Compound; Symmetry; System; Theory; Result
zircon-type ScPO₄; I4₁/amd; -; r²SCAN+rVV10; formation energy -3.23 eV/atom
ordered Hf₀.₅Ti₀.₅Si; Pmc2₁; -; HSE06; computed band gap 0.00 eV
Ga₃Ni₆CoLi₂; I4/mmm; double counting: fixed, bands: r2scan, kelvin: 600; r²SCAN+DMFT at 600 K with a fixed double counting, paramagnetic; "paramagnet's gap by DMFT 0.0 eV; paramagnet's largest lasting local moment along one axis by DMFT 1.07 μB; largest instantaneous local moment along one axis by DMFT 1.63 μB"
Al₄Ti₂Hf; I4/mmm; -; PET-OMAD-S (machine-learned potential); "elastic constant C44 65.71 GPa; Poisson's ratio (Hill average) 0.242; longitudinal speed of sound in a polycrystal 5.905 km/s; transverse speed of sound in a polycrystal 3.446 km/s; elastic Debye temperature 445.1 K"
HfC₂N₄; Pbcn; T/K = 300; r2SCAN; cubic forces at classical thermal displacements percent of harmonic 15
ReCl₆; R3̄; -; r²SCAN+rVV10; "quadrupole coupling size (Cl) 23.9 MHz; highest NQR line (Cl) 12.0 MHz"
InPt₂La; Amm2; -; r2SCAN; "colour CIELAB (L*) 76; colour CIELAB (a*) 0.00; colour CIELAB (b*) 1; colour CIELAB (C*) 1"
Ga₃Cu₂Sc₂; Cmcm; -; r2SCAN; "mean Bader basin volume (Sc) 12.0 Å³; mean Bader basin volume (Cu) 15.6 Å³; mean Bader basin volume (Ga) 20.4 Å³"
Tl₂GeOS₂; P1̄; -; r²SCAN+rVV10; distance to the next valence band 0.18 eV
BiInCl6; C2; -; r²SCAN+rVV10; "field gradient Vzz (Bi) 5.84 ×10²¹ V/m²; field gradient's asymmetry (Bi) 0.38; quadrupole coupling size (Bi) 59.6 MHz; highest NQR line (Bi) 9.82 MHz; field gradient Vzz (In) -0.87 ×10²¹ V/m²; field gradient's asymmetry (In) 0.60"
Zr2Sn3Si; Pmma; -; Ziman's formula (on r²SCAN's electron-phonon coupling, with PBEsol's spin-orbit correction); rise of the phonon-limited resistivity with temperature at 300 K in r2SCAN, with any correction for spin-orbit coupling 0.368 % per K
Co₁₂HoB₆; R3̄m; -; r2SCAN; "site moments without 4f moments (Ho) -0.09 μB; site moments without 4f moments (B) -0.06 μB"
SnGaPtCa; Cmc2₁; -; r2SCAN; "elastic constant (C44) 44.6 GPa; elastic constant (C55) 68.6 GPa; elastic constant (C66) 38.7 GPa"
CuMgH₃; Ama2; -; r²SCAN + spin-orbit coupling; "valence spin splitting 0.00 meV; conduction spin splitting 0.00 meV"
K₂Te₂O₅; P2₁/c; -; r2SCAN; net magnetic moment 0.00 μB/atom
Zn₄Cu₄Sr₃; Immm; -; r2SCAN; "interband ε2 (0.5 eV) 85; interband ε2 (0.75 eV) 38; interband ε2 (1 eV) 31; interband ε2 (1.25 eV) 27; interband ε2 (1.5 eV) 19; interband ε2 (2 eV) 9.8"